First-principles data

Mo2Ti2Si3Ge [Pm, #6]
functional: PBEsol
unit-cell volume (8 atoms): 118.5 Å³

Ag2Pd3Sn [C2/m, #12]
functional: r²SCAN
cell volume V: 198.1 Å³
number of formula units Z: 2

MgCd3SeTe3 [Amm2, #38]
functional: HSE06
volume of the conventional unit cell (16 atoms): 531.6 Å³
volume per atom: 33.22 Å³

mercury(II) sulfate [Pmn21, #31]
functional: B3LYP
volume of the unit cell (Z = 2): 164.3 Å³

K4InI3Br2 [C2/m, #12]
functional: PET-MAD-S 1.6+D3(BJ) (machine-learned potential)
unit cell volume (Z = 2): 792.1 Å³
volume per atom: 39.60 Å³

GeSi5 [I-4m2, #119]
functional: LAK
volume of the unit cell: 251.2 Å³
number of atoms in the cell: 12

BaSrRu2Rh4In8 [P2/m, #10]
functional: HSE06
cell volume: 351.5 Å³
number of atoms in the cell: 16

CsNa2Au3 [P4/mmm]
functional: PET-OMat-S (machine-learned potential)
unit cell volume: 166.4 Å³
number of atoms in the cell: 6

Mn2PtAg [P4/mmm]
functional: r²SCAN
unit-cell volume (Z = 1): 62.04 Å³
volume per atom: 15.51 Å³

LiAlVO3 [C2, #5]
functional: r²SCAN
unit-cell volume (Z = 4): 205.0 Å³
volume per atom: 8.540 Å³

CuTe2Br [P21/c]
functional: r²SCAN+D4
cell volume V: 468.2 Å³
number of atoms in the cell: 16

Ni3Rh2Ga8 [Cmmm, #65]
functional: r²SCAN
volume of the unit cell: 382.5 Å³
number of atoms in the cell: 26

Hf3Rh2PdGaAl2 [Amm2, #38]
functional: r²SCAN
volume of the conventional unit cell: 303.1 Å³
number of atoms in the cell: 18

PbFCl-type BaFI
functional: PBEsol
unit cell volume: 168.0 Å³
number of atoms in the cell: 6
volume per atom: 28.00 Å³

Si3C [R3m, #160]
functional: Tersoff (force field)
unit cell volume (hexagonal axes, Z = 3): 173.1 Å³
volume per atom: 14.42 Å³

phosphorus(III) chloride [P-1, #2]
functional: rVV10
volume of the unit cell: 219.3 Å³
number of atoms in the cell: 8

stannic selenide [R-3m, #166]
functional: r²SCAN+D3(BJ)
conventional cell volume (hexagonal axes): 240.5 Å³
number of formula units Z: 3

La2Ni2GeSi [P-6m2, #187]
functional: MACE-MPA-0 (machine-learned potential)
volume of the unit cell: 127.0 Å³
number of atoms in the cell: 6
volume per atom: 21.17 Å³

CuCo5 [Cmmm, #65]
functional: PBEsol
cell volume: 126.3 Å³
number of formula units Z: 2

MnCoPtGe [F-43m, #216]
functional: r²SCAN
conventional cell volume (16 atoms): 219.7 Å³

La2Ni3Ge [P-6m2, #187]
functional: LDA
unit-cell volume: 113.1 Å³
number of formula units Z: 1

BaCa2PSb [P4mm, #99]
functional: LDA
volume of the unit cell: 178.4 Å³
number of formula units Z: 1
volume per atom: 35.67 Å³

TiIn3 [I4/mmm, #139]
functional: r²SCAN
unit cell volume: 168.1 Å³
number of atoms in the cell: 8

CaPdNiP2 [I-4m2, #119]
functional: PBEsol
volume of the unit cell (Z = 2): 151.0 Å³

Ca2Zr2SSe5 [Amm2, #38]
functional: PBE
unit cell volume: 573.9 Å³
number of atoms in the cell: 20
volume per atom: 28.70 Å³

zirconium(IV) silicate [I41/amd, #141]
functional: r²SCAN
cell volume V (Z = 4): 262.8 Å³

Na2OsO5 [P21/c, #14]
functional: r²SCAN
unit cell volume (32 atoms): 406.7 Å³

Ag8CuBi3 [P3m1, #156]
functional: r²SCAN
volume of the conventional unit cell: 253.2 Å³
number of formula units Z: 1

NaLiCdTiO4 [I-4, #82]
functional: r²SCAN
unit cell volume (16 atoms): 213.1 Å³

crichtonite-type BaMn3Ti18O38
functional: r²SCAN+U
unit cell volume (hexagonal axes): 1980 Å³
number of formula units Z: 3

CaZn2N2 [P-3m1, #164]
functional: B3LYP
volume of the conventional unit cell (Z = 1): 63.70 Å³

silver indium disulfide [Aem2, #39]
functional: PBEsol
cell volume V: 767.3 Å³
number of formula units Z: 8
volume per atom: 23.98 Å³